Calculated properties

Task: estimate the r²SCAN result for the (311) surface plane of Sc11Os4 (space group No. 225).
Answer: surface energy 1.62 J/m2

Task: estimate the GGA-PBE result for β-LiGaO2.
Answer: bulk modulus 85 GPa

Q: What does HSE give for K2ZrBr5I (space group No. 107)?
A: The calculated band gap is 3.45 eV.

Task: estimate the r²SCAN result for PbTi3O7 (space group No. 11).
Answer: mean Bader charge (Pb) 1.46 e, mean Bader charge (Ti) 2.34 e and mean Bader charge (O) -1.21 e

Q: What does r²SCAN+U give for CaMoO3 (space group No. 62)?
A: The density is 5.10 g/cm³ and the energy above competing phases is 6 meV/atom.
In experiments on it, the density is 5.171 g/cm³ (perovskite type, X-ray cell volume).

Q: What does r²SCAN give for Zr3Fe7B2 (space group R-3m)?
A: The energy of formation is -0.26 eV/atom.

Q: What does SCAN0 give for CrO (space group No. 131) (-2.4% biaxial strain in the (001) plane, other dimensions held)?
A: The net moment is 0.00 μB/atom.

Q: What does TASK give for Mn3FeB3C (space group No. 6) (+2.4% biaxial strain in the (001) plane, other dimensions held)?
A: The net moment is 1.26 μB/atom.

Q: What does r²SCAN give for Ti3ZnC (space group No. 63)?
A: The interband ε2 (0.5 eV) is 37, the interband ε2 (0.75 eV) is 35, the interband ε2 (1 eV) is 26, the interband ε2 (1.25 eV) is 25, the interband ε2 (1.5 eV) is 24 and the interband ε2 (2 eV) is 14.

Task: estimate the HSE06 + spin-orbit coupling result for CB electrons in AsS2 (space group No. 2).
Answer: Seebeck coefficient at 300 K (doping 1e+18 per cm³) -603 μV/K, Seebeck coefficient at 300 K (doping 1e+19 per cm³) -406 μV/K, Seebeck coefficient at 300 K (doping 1e+20 per cm³) -218 μV/K and Seebeck coefficient at 300 K (doping 1e+21 per cm³) -70 μV/K

Task: estimate the r²SCAN result for the (101) surface plane of SmNi2Sn2 (space group No. 129) (no spin).
Answer: surface energy 1.27 J/m2

Q: What does DD-r²SCANH with spin-orbit coupling give for Mg4ZnTe5 (space group No. 160)?
A: The excess of the least direct gap over the band gap by DD-r2SCANH is 0.00 eV.